{"compound": "U2NpO6", "space_group": "P-3m1", "method": "r²SCAN+U", "electron density of states mass [m_e]": 4.5, "effective density of conduction states at 300 K [per cm³]": 2.4e+20, "distance to the next conduction band of its spin [eV]": 0.08, "distance to the conduction bottom of the other spin [eV]": 0.91, "hole mass [m_e]": 5.2, "hole density of states mass [m_e]": 3.2}
{"compound": "WSi", "space_group": "P2_13", "system": "keeping the CrSi lattice", "method": "HSE12s", "computed band gap [eV]": 0.00}
{"compound": "HfAu5", "space_group": "C2/m", "method": "DFT (r2SCAN)", "states at the Fermi level [per eV per atom]": 0.41}
{"compound": "CaLaAsS", "space_group": "R3m", "method": "r²SCAN+rVV10", "electrons per atom (filled shells, La 5d)": 1.9, "electrons per atom (filled shells, La 4f)": 0.2, "band centre from the valence band top (filled shells, La 4f) [eV]": -1.12, "electrons per atom (filled shells, As 4s)": 1.6, "band centre from the valence band top (filled shells, As 4s) [eV]": -9.03, "electrons per atom (filled shells, As 4p)": 4.3}
{"compound": "CsCl-type HoRh", "method": "DFT (r2SCAN)", "mean energy of a set of vacancies [eV]": 1.65}
{"compound": "Ti3Ru2Zn", "space_group": "P4/mmm", "method": "DFT (r2SCAN)", "formation energy [eV per atom]": -0.63}
{"compound": "Li2In2SiSe6", "space_group": "Cc", "system": "In on Si's site", "method": "hybrid DFT (HSE06)", "transition level above valence band (+1/-1) [eV]": 0.73, "transition level below conduction band (+1/-1) [eV]": 1.73}
{"compound": "CoNi2Zn4", "space_group": "I4/mmm", "method": "DFT (r2SCAN)", "largest spin moment within a sphere [μB]": 0.96}
{"compound": "Mg3Ag2Ga", "space_group": "P4/mmm", "method": "DFT (r2SCAN)", "mean Bader basin volume (Mg) [Å³]": 6.4, "mean Bader basin volume (Ag) [Å³]": 30.0, "mean Bader basin volume (Ga) [Å³]": 30.0}
{"compound": "TiIrCdAl", "space_group": "F-43m", "method": "DFT (r2SCAN)", "lowest optical phonon at the zone centre (negative if imaginary) [cm⁻¹]": 103.8}
{"compound": "Al4B3P7", "space_group": "Imm2", "method": "DFT (PBEsol)", "mean electron effective mass [electron masses]": 0.36}
{"compound": "BiFeO3", "space_group": "R3m", "method": "r²SCAN+U", "energy above hull [meV/atom]": 23, "density [g/cm³]": 7.99, "formation energy with spin-orbit coupling [eV/atom]": -1.429, "experiment": "BiFeO3 (R3c): density 8.31 g/cm³ (polycrystal, pycnometer)"}